Task: estimate the DFT (r2SCAN) result for PdHfGe (space group F4̄3m).
Answer: cell volume (Z = 4) 226.9 Å³

Task: estimate the GAM result for Au₃K₂CsC₆ (space group C2/m).
Answer: volume of the conventional unit cell 649.2 Å³, number of formula units Z 2 and volume per atom 27.05 Å³

Task: estimate the DFT (PBEsol) result for Pd2GeSi (space group P4mm).
Answer: cell volume (4 atoms) 58.74 Å³

Task: estimate the DFT (r2SCAN) result for Mg2Ir3Al2 (space group I4/mmm).
Answer: cell volume V (Z = 2) 206.9 Å³

Task: estimate the DFT (r2SCAN) result for Pt3O4 (space group Cmmm).
Answer: unit cell volume (Z = 2) 183.7 Å³ and volume per atom 13.12 Å³

Task: estimate the DFT (PBEsol) result for FeMn3Ni3 (space group P1).
Answer: unit cell volume (7 atoms) 74.19 Å³

Q: What does hybrid DFT (HSE06) give for LuTeBr (space group Pmmn)?
A: The volume of the unit cell (Z = 2) is 221.9 Å³.

Q: What does MACE-MPA-0 (machine-learned potential) give for S (space group Pm3̄m)?
A: The cell volume is 17.30 Å³ and the number of atoms in the cell is 1.

Q: What does DFT (PBE) give for In₃GaZn₂O₈ (space group Cm)?
A: The cell volume is 357.4 Å³ and the number of formula units Z is 2.

Q: What does PET-OMat-S (machine-learned potential) give for NiIrSi₂ (space group Pmm2)?
A: The unit cell volume (4 atoms) is 51.16 Å³.

Task: estimate the DFT (r2SCAN) result for Ru₂Y₅Sb (space group I4/mcm).
Answer: unit-cell volume (Z = 4) 805.1 Å³

Q: What does DFT (r2SCAN) give for ZrAl₂PbO₆ (space group R32)?
A: The unit cell volume (hexagonal axes, Z = 3) is 313.6 Å³ and the volume per atom is 10.45 Å³.

Task: estimate the SevenNet-l3i5 (machine-learned potential) result for GeBiSbS₄ (space group I4̄m2).
Answer: unit cell volume (Z = 2) 341.3 Å³

Task: estimate the PET-MAD-S 1.6 (machine-learned potential) result for TiZr₃Hf₂N₆ (space group Cm).
Answer: cell volume 278.4 Å³ and number of atoms in the cell 24

Task: estimate the PBE+D3(BJ) result for Tl₂La (space group P6₃/mmc).
Answer: unit-cell volume (Z = 2) 173.7 Å³

Q: What does HSE12 give for Au₄Pd₃TiSc (space group Cm)?
A: The unit cell volume is 294.5 Å³ and the number of formula units Z is 2.

Task: estimate the DFT (LDA) result for fergusonite TaYO₄ (space group C2/c).
Answer: unit cell volume (24 atoms) 279.6 Å³ and volume per atom 11.65 Å³

Task: estimate the DFT (r2SCAN) result for TlLaSSe (space group R3m).
Answer: unit-cell volume (hexagonal axes) 371.1 Å³ and number of formula units Z 3

Q: What does DFT (r2SCAN) give for Au₄Ag₂MgCa (space group R3̄m)?
A: The cell volume V (hexagonal axes) is 453.1 Å³ and the number of atoms in the cell is 24.

Task: estimate the DFT (r2SCAN) result for Ta4MnRu3 (space group Pmmm).
Answer: cell volume (8 atoms) 123.4 Å³

Q: What does DFT (PBEsol) give for ScRbS₂ (space group R3̄m)?
A: The cell volume V (hexagonal axes) is 281.5 Å³ and the number of formula units Z is 3.

Q: What does DFT (r2SCAN) give for RuSe₂ (space group Pa3̄)?
A: The conventional cell volume (Z = 4) is 212.9 Å³ and the volume per atom is 17.74 Å³.

Q: What does DFT (r2SCAN) give for ZnAg₂Sm (space group C2/c)?
A: The cell volume is 342.4 Å³ and the number of formula units Z is 4.

Task: estimate the r2SCAN+rVV10 result for Zn3CoS4 (space group P-43m).
Answer: unit cell volume (Z = 1) 152.7 Å³